Computed values

Within GGA-PBEsol, SnWO5 in I4mm, No. 107 is found to have a cell volume V (14 atoms) of 261.6 Å³ and a volume per atom of 18.69 Å³. Within r2SCAN meta-GGA, V3PtN in C2/m is found to have a conventional cell volume of 238.8 Å³, a number of atoms in the cell of 20 and a volume per atom of 11.94 Å³. Within GGA-PBEsol, HfTeH2 in R3m, No. 160 is found to have a unit cell volume (hexagonal axes, 12 atoms) of 160.1 Å³. Within SCAN, Ni2Pd in P-3m1, No. 164 (remark: doubtful) is found to have a unit-cell volume of 36.39 Å³ and a number of atoms in the cell of 3.